Q: What does r2SCAN+rVV10 give for non-crystalline TiO₂-Nb₂O₅-La₂O₃ (24.2 mol% Nb₂O₅ and 6.5 mol% La₂O₃, balance TiO₂) (remark: a learned potential made the glass)?
A: The mean Born charge (La) is 4.65 e, the mean Born charge (Nb) is 6.22 e, the mean Born charge (O) is -2.56 e and the mean Born charge (Ti) is 5.11 e.

Q: What does r2SCAN+rVV10 give for TlMgAuSe2 (space group P2/c)?
A: The field gradient Vzz (Tl) is 7.78 ×10²¹ V/m², the field gradient's asymmetry (Tl) is 0.62, the field gradient Vzz (Mg) is 1.62 ×10²¹ V/m², the field gradient's asymmetry (Mg) is 0.07, the quadrupole coupling size (Mg) is 7.78 MHz and the highest NQR line (Mg) is 2.33 MHz.

Task: estimate the r2SCAN+rVV10 result for CsMgGaBr4 (space group P21/m).
Answer: volume 33.6 Å³ per atom

Q: What does r2SCAN with HSE06 band edges give for Si on B's site in Na3BP2 (space group P21/c) (in the growth that favours it most)?
A: The formation energy with Fermi level in mid gap is 1.78 eV.